First-principles data

crystal, symmetry, case, theory, result
delafossite ScCuO2, #166, (11-20)-plane biaxial strain: +0.5%, optB88-vdW, minimum optical phonon frequency ω_min at the Γ point (imaginary modes negative) 116.0 cm⁻¹
Tl2ZrF6, #164, "+3% biaxial strain in (0001), no Poisson relaxation", PBEsol, minimum optical phonon frequency ω_min at the Γ point (imaginary modes negative) -43.19 cm⁻¹; direction-averaged optical dielectric constant 2.955; long-wavelength index of refraction (isotropic average) 1.719; signed birefringence (nε − nω) -0.042
In3GaP3As, #8, -, MACE-MPA-0 (machine-learned potential), minimum optical phonon frequency ω_min at the Γ point (imaginary modes negative) 55.20 cm⁻¹
LaHBr2, #160, cell parameters taken from LaHCl2, optB88-vdW, minimum optical phonon frequency ω_min at the Γ point (imaginary modes negative) 120.7 cm⁻¹